Simulation summary

[DFT-r2SCAN] Cr2Se6V3 [R3]: magnetic moment = 9.00 μB per formula unit
[DFT-PBE] Mn7B8 [Cm]: magnetic moment = 8.88 μB per formula unit
[DFT-PBEsol] Cr3Fe3Sn2 [Amm2] (remark: another spin order may be lower): magnetic moment = 6.95 μB per formula unit
[r²SCAN+rVV10] defect chalcopyrite zinc gallium telluride: magnetic moment = 0.00 μB per formula unit
[r²SCAN+rVV10] Br6K2NpTl [P21/c]: magnetic moment = 4.0 μB per formula unit
[r²SCAN+U+rVV10] Cl4Fe2O [Pnnm]: magnetic moment = 0.00 μB per formula unit
[DFT-r2SCAN] AlF3 (aluminum trifluoride) [P6/mmm]: magnetic moment = 0.00 μB per formula unit
[DFT-PBEsol] CoFeNiPd [Pmmm] (remark: another spin order may be lower): magnetic moment = 5.63 μB per formula unit
[DFT-r2SCAN] Nb3RuTa6 [P21/m]: magnetic moment = 0.00 μB per formula unit
[DFT-r2SCAN] olivine-type GeMg2S4: magnetic moment = 0.00 μB per formula unit
[DFT-r2SCAN] Al2GdLuO6 [Pmn21] (remark: the magnetic order is undecided): magnetic moment = 7.0 μB per formula unit
[DFT-PBEsol] F6FeRh [R-3]: magnetic moment = 5.00 μB per formula unit